Computed values

r2SCAN+rVV10 and r2SCAN run on C4H8ClLiO2 (P2_12_12_1) finished: largest harvesting figure = 0 GPa